Simulation summary

According to HSE06, Ga2 I6 Pb1 in R3, no. 146 has a calculated lowest direct bandgap of 3.02 eV, a mass density of 4.18 g/cm3 and an E_compound − E_competing phases of -28 meV per atom.

At the r2SCAN level, MnFe2CoPt4 in P4/mmm shows a self-consistent anisotropy field Ba at the r2SCAN level of -3.4 T, a magnetic hardness parameter κ (self-consistent r2SCAN) of 0.00, an upper bound on the magnetic energy product calculated self-consistently with r²SCAN of 0 kJ/m³ and a μ_0M (r2SCAN) of 0.58 T.

According to r2SCAN with HSE06 band edges, the Ta(Ti) defect in F5 Li1 Ti1 in C2/c, no. 15 (growth conditions giving the lowest defect formation energy) (remark: further charges may be stable) has a ΔHf (EF = E_VBM + Eg/2) of -1.02 eV.

According to r2SCAN, Al2 Sc1 Zr1 in Pmmm, no. 47 has a L* of 77, a CIELAB red-green coordinate a* of 0.00, a color parameter b* of 3 and a CIELAB chroma of 3.

At the r2SCAN level, Ge12 In1 Ni4 Yb7 in P4/m, no. 83 shows a calculated band gap with SOC of 0.00 eV.

At the HSE06 level, In1 Si1 Te3 in R-3, no. 148 shows a calculated lowest direct bandgap of 1.36 eV.

According to PET-MAD-S 1.6 (machine-learned potential), Fr1 Lu1 Se2 in P6_3/mmc, no. 194 has a bulk modulus B of 34 GPa.

According to r2SCAN shifted to the HSE06 gap, K4 O8 Pb3 in R-3m, no. 166 has a n∞ of 1.99, an optical dielectric constant of 3.97, a n(589 nm) of 2.16, an optical birefringence (λ → ∞) of 0.113, a birefringence at 589 nm of 0.179 and an E_onset (direct absorption, α = 1/μm) of 1.98 eV.

At the r2SCAN level, N6 Sr5 Ti2 in P-1, no. 2 shows a C24 of -7.9 GPa, a C25 of 2.4 GPa, a C26 of -6.6 GPa, a C34 of -0.7 GPa, a C35 of 2.9 GPa and a C36 of 11.2 GPa.

At the r2SCAN level, C1 Ti1 Zr1 in R3m, no. 160 shows a mass density of 5.51 g/cm3, an E_compound − E_competing phases of 61 meV per atom, an E_coh of 6.68 eV atom⁻¹ and a Fermi-level density of states of 0.59 per eV per atom.

At the r2SCAN level, cubic BaSnO3 in Pm-3m, no. 221 (temperature: 600 K) shows a lattice thermal conductivity of 4.0 W/m-K, a lattice thermal conductivity κ_pure of isotopically pure material of 4.0 W/m-K, a lattice thermal conductivity κL for 100 nm grains of 3.3 W/m-K, a lattice thermal diffusivity αL of 1.4 mm²/s, a constant-volume heat capacity of 2.78 MJ/(m³ K) and a heat-capacity-weighted anharmonic linewidth-to-frequency ratio in percent of 5.6.

According to PBEsol, C2 Nb2 Ti1 in Immm, no. 71 has an isotropic aggregate VP of 7.473 km/s, a polycrystalline transverse sound velocity of 4.242 km/s and a Debye temperature ΘD from the average sound velocity of 603.2 K.

At the r2SCAN+rVV10 level, the (001) surface of S1 Sn3 Te2 in Immm, no. 71 (top layer Te, then Sn) shows a work function φ of 4.24 eV.

At the r2SCAN level, Al1 Co2 Cu4 in P1, no. 1 shows a total magnetic moment per atom of 0.45 μB per atom.

At the LDA level, Ge4 La2 Ni3 Pt1 in P-4m2, no. 115 shows a density of states within about 0.4 eV of the Fermi energy of 0.628 states/eV per atom.

According to r2SCAN, the (001) surface of Al1 P1 S2 Se2 in P222, no. 16 has a surface energy σ of 0.03 J/m^2.

At the r2SCAN level, Mn1 Mo1 Ni6 in P4/mmm, no. 123 shows a mean net atomic charge of Mo from Bader analysis of 0.78 e, a mean net atomic charge of Mn from Bader analysis of 0.71 e and a mean net atomic charge of Ni from Bader analysis of -0.25 e.

At the r2SCAN level, Cu2 Ni1 Zr1 in P2_1/c, no. 14 shows a total magnetic moment per atom of 0.00 μB per atom.

At the r2SCAN+rVV10 level, Cs2FeAlSe4 in C2 shows an effective mass of electrons at an angle of 13° to [10−1] of 12 m_e and an electron effective mass along [010] of 34 m_e.

At the HSE06 + SOC level, holes in Cd1 Ga4 S1 Sb4 in R3m, no. 160 shows a thermopower S with 1e+18 carriers/cm³ at 300 K of 311 uV/K, a thermopower S with 1e+19 carriers/cm³ at 300 K of 128 uV/K and a thermopower S with 1e+20 carriers/cm³ at 300 K of 33 uV/K.

At the r2SCAN+rVV10 level, the (10-14) surface of PbSb2Te4 in R-3m (ending in Te over Sb, from the bulk band edges) shows a conduction band minimum below the vacuum level of 4.22 eV.

According to HSE06, CsHgPuS3 in Cmcm has a calculated lowest direct bandgap of 2.06 eV.

At the optB88-vdW level, LaRu4P12 in Im-3 shows a unit-cell parameter a of 8.144 Å. Experiment gives it a = 8.056 Å (filled skutterudite).

At the HSE12s+SOC level, Al3 Cu1 in C2/m, no. 12 shows a volume of 15.2 Å^3/atom.

At the HSE06 level, the (112) surface of CuAu-ordered CuAlS2 (top layer CuAlS2, then CuAlS2, from the bulk band edges) shows a surface ionisation energy of 6.19 eV.

At the r2SCAN level, Al2 C1 Rh1 Ti3 in Fd-3m, no. 227 (remark: metallic, and in good metals electrons carry most of the heat) shows a K/G of 1.60, a compressional wave velocity of 7.79 km/s, a S-wave velocity VS of 4.55 km/s, a Debye-averaged speed of sound of 5.04 km/s, a Debye temperature of 626 K and a theoretical minimum κL of 1.6 W/m-K.

At the r2SCAN+rVV10 level, amorphous IWO (In:W = 92:8) (remark: a learned potential made the glass) shows a ρ of 7.02 g/cm3.

According to PBEsol+DMFT, Hf3TiRh4P4 in P-43m has a maximum PM-phase persistent d-shell moment of 0.000 μ_B and a maximum equal-time d-shell moment of 1.539 μ_B.

At the r2SCAN level, Ag12 Al1 Sn3 in P4/mmm, no. 123 shows a minimum Ag–Ag interatomic distance of 2.85 Å, a minimum silver–aluminum bond distance d_min of 2.85 Å and a minimum silver–tin bond distance d_min of 2.96 Å.

At the r2SCAN level, Ca1 La2 Pd4 Sb3 in P-4m2, no. 115 shows a DOS at EF of 0.33 per eV per atom.

According to r2SCAN+rVV10 with HSE06 band edges, La on Ge's site in TlLaGeSe4 in Pbca has a (0/1-) thermodynamic transition level above the valence band edge of 0.69 eV and a (0/1-) thermodynamic transition level below the conduction band edge of 1.30 eV.

According to PBEsol, C1 Hf1 N3 V3 in Amm2, no. 38 (lattice fixed to that of HfNb3CN3) has a calculated Eg of 0.00 eV.